## Rb2Sc2UTe6 (space group C2/m)
r²SCAN+rVV10 shifted to the HSE06 gap results
refractive index at 589 nm normal to the ab plane: 2.53

## TlGeClF<sub>6</sub> (space group #1)
r²SCAN shifted to the HSE06 gap results
index of refraction at 27° to the b-axis for a wavelength of 589 nm: 1.65
index of refraction at 589 nm for light polarized 18° from the c-axis: 1.73
real part of the refractive index for E ∥ a at 589 nm: 2.01

## FrTl<sub>2</sub>NbS<sub>4</sub> (space group #121)
r²SCAN+rVV10 shifted to the HSE06 gap results
ordinary-ray index of refraction at a wavelength of 589 nm: 2.66
refractive index along the c axis at 589 nm: 2.38

## Rb<sub>4</sub>ThMo<sub>4</sub>O<sub>16</sub> (space group #15)
r²SCAN shifted to the HSE06 gap results
real part of the refractive index for E ∥ a at 589 nm: 1.89
b-axis refractive index at 589 nm: 1.90
refractive index at 589 nm normal to the ab plane: 1.91

## KNbOBr<sub>4</sub> (space group #5)
r²SCAN+rVV10 shifted to the HSE06 gap results
b-axis refractive index at 589 nm: 2.04
principal refractive index at 589 nm (axis nearly normal to the ab plane): 2.35
principal refractive index at 589 nm (5° from a): 2.42

## HfSnSi<sub>2</sub>O<sub>7</sub> (space group #5)
r²SCAN shifted to the HSE06 gap results
index of refraction at 589 nm for light polarized 22° from the c-axis: 1.94
b-axis refractive index at 589 nm: 1.98
principal refractive index at 589 nm (11° from a): 2.02

## CaPdNpO<sub>6</sub> (space group #163)
r²SCAN shifted to the HSE06 gap results
ordinary-ray index of refraction at a wavelength of 589 nm: 2.48
refractive index along the c axis at 589 nm: 2.16

## BaCa<sub>2</sub>ZnSe<sub>4</sub> (space group #63)
r²SCAN+rVV10 shifted to the HSE06 gap results
real part of the refractive index for E ∥ a at 589 nm: 2.46
b-axis refractive index at 589 nm: 2.44
refractive index along the c axis at 589 nm: 2.42

## K<sub>3</sub>Nd(C<sub>2</sub>O<sub>4</sub>)<sub>3</sub>·3H<sub>2</sub>O (space group #2)
r²SCAN+rVV10 shifted to the HSE06 gap results
index of refraction at 589 nm for light polarized 36° from the c-axis: 1.53
principal refractive index at 589 nm (42° from a): 1.58
index of refraction at 32° to the b-axis for a wavelength of 589 nm: 1.67

## KTl<sub>3</sub>Mo<sub>2</sub>O<sub>8</sub> (space group #164)
r²SCAN shifted to the HSE06 gap results
ordinary-ray index of refraction at a wavelength of 589 nm: 2.07
refractive index along the c axis at 589 nm: 2.10

## KPb2F5 (space group Cmcm)
r²SCAN shifted to the HSE06 gap results
real part of the refractive index for E ∥ a at 589 nm: 1.62
b-axis refractive index at 589 nm: 1.61
refractive index along the c axis at 589 nm: 1.61

## Rb<sub>3</sub>LaAc<sub>2</sub>Te<sub>6</sub> (space group #12)
r²SCAN shifted to the HSE06 gap with spin–orbit coupling results
refractive index at 589 nm normal to the ab plane: 2.45
b-axis refractive index at 589 nm: 2.66
real part of the refractive index for E ∥ a at 589 nm: 2.66

## β-Tl<sub>2</sub>TeO<sub>3</sub>
r²SCAN+rVV10 shifted to the HSE06 gap results
index of refraction at 589 nm for light polarized 17° from the c-axis: 2.39
b-axis refractive index at 589 nm: 2.54
principal refractive index at 589 nm (36° from a): 2.54

## rutile-type CoF<sub>2</sub>
r²SCAN+U shifted to the HSE06 gap results
ordinary-ray index of refraction at a wavelength of 589 nm: 1.55
refractive index along the c axis at 589 nm: 1.57
experimental value: refractive index = 1.52 (at 589 nm, in the basal plane), refractive index = 1.547 (at 589 nm, along c)

## Ba<sub>6</sub>Y<sub>2</sub>Ti<sub>4</sub>O<sub>17</sub> (space group #194)
r²SCAN shifted to the HSE06 gap results
ordinary-ray index of refraction at a wavelength of 589 nm: 2.01
refractive index along the c axis at 589 nm: 2.06

## C<sub>18</sub>H<sub>13</sub>Br<sub>2</sub>Cl (space group #5)
r²SCAN+rVV10 shifted to the HSE06 gap results
principal refractive index at 589 nm (17° from a): 1.85
b-axis refractive index at 589 nm: 1.97
index of refraction at 589 nm for light polarized 39° from the c-axis: 1.99

## CsTlHg<sub>2</sub>Se<sub>4</sub> (space group #23)
r²SCAN+rVV10 shifted to the HSE06 gap results
real part of the refractive index for E ∥ a at 589 nm: 3.16
b-axis refractive index at 589 nm: 2.90
refractive index along the c axis at 589 nm: 2.57

## HgPSeS2 (space group P-1)
r²SCAN+rVV10 shifted to the HSE06 gap results
index of refraction at 589 nm for light polarized 11° from the c-axis: 2.56
RI (λ = 589 nm, close to the ac-plane normal): 2.79
principal refractive index at 589 nm (20° from a): 3.10

## LiBaAs (space group #187)
r²SCAN+rVV10 shifted to the HSE06 gap results
ordinary-ray index of refraction at a wavelength of 589 nm: 3.61
refractive index along the c axis at 589 nm: 3.57

## CeGdO<sub>2</sub>Te (space group #107)
r²SCAN shifted to the HSE06 gap results
ordinary-ray index of refraction at a wavelength of 589 nm: 2.54
refractive index along the c axis at 589 nm: 2.44

## K<sub>3</sub>Cr<sub>3</sub>TiO<sub>8</sub> (space group #166)
r²SCAN+U shifted to the HSE06 gap results
ordinary-ray index of refraction at a wavelength of 589 nm: 2.06
refractive index along the c axis at 589 nm: 1.87

## C<sub>16</sub>H<sub>10</sub>S<sub>2</sub> (space group #2)
r²SCAN+rVV10 shifted to the HSE06 gap results
index of refraction at 21° to the b-axis for a wavelength of 589 nm: 1.87
principal refractive index at 589 nm (9° from a): 2.09
principal refractive index at 589 nm (axis nearly normal to the ab plane): 2.16

## CaPd(PO<sub>4</sub>)<sub>2</sub> (space group #147)
r²SCAN shifted to the HSE06 gap results
ordinary-ray index of refraction at a wavelength of 589 nm: 2.24
refractive index along the c axis at 589 nm: 2.43

## CaNiO(AsO<sub>4</sub>) (space group #19)
r²SCAN+U shifted to the HSE06 gap results
real part of the refractive index for E ∥ a at 589 nm: 2.62
b-axis refractive index at 589 nm: 2.11
refractive index along the c axis at 589 nm: 2.20

## Fe<sub>2</sub>O<sub>2</sub>(TeO<sub>3</sub>) (space group #14)
r²SCAN+U shifted to the HSE06 gap results
b-axis refractive index at 589 nm: 2.28
refractive index n at 589 nm for polarisation normal to (100): 2.29
refractive index along the c axis at 589 nm: 2.34

## BaBeS2 (space group Ama2)
r²SCAN shifted to the HSE06 gap results
real part of the refractive index for E ∥ a at 589 nm: 2.26
b-axis refractive index at 589 nm: 2.20
refractive index along the c axis at 589 nm: 2.21

## GaBr<sub>2</sub>F (space group #52)
r²SCAN+rVV10 shifted to the HSE06 gap results
real part of the refractive index for E ∥ a at 589 nm: 1.80
b-axis refractive index at 589 nm: 1.71
refractive index along the c axis at 589 nm: 1.66

## AuF<sub>3</sub> (space group #178)
r²SCAN+rVV10 shifted to the HSE06 gap results
ordinary-ray index of refraction at a wavelength of 589 nm: 1.83
refractive index along the c axis at 589 nm: 2.09

## Ca<sub>2</sub>(O<sub>2</sub>)F<sub>2</sub> (space group #12)
r²SCAN shifted to the HSE06 gap results
index of refraction at 589 nm for light polarized 40° from the c-axis: 1.55
principal refractive index at 589 nm (44° from a): 1.58
b-axis refractive index at 589 nm: 1.67

## double perovskite Sr<sub>2</sub>HoRuO<sub>6</sub>
r²SCAN shifted to the HSE06 gap results
principal refractive index at 589 nm (11° from a): 2.34
b-axis refractive index at 589 nm: 2.34
index of refraction at 589 nm for light polarized 24° from the c-axis: 2.38

## KTl<sub>2</sub>ScCl<sub>6</sub> (space group #148)
r²SCAN+rVV10 shifted to the HSE06 gap results
ordinary-ray index of refraction at a wavelength of 589 nm: 1.90
refractive index along the c axis at 589 nm: 1.89

## CaCuF<sub>4</sub> (space group #36)
r²SCAN shifted to the HSE06 gap results
real part of the refractive index for E ∥ a at 589 nm: 1.58
b-axis refractive index at 589 nm: 1.48
refractive index along the c axis at 589 nm: 1.53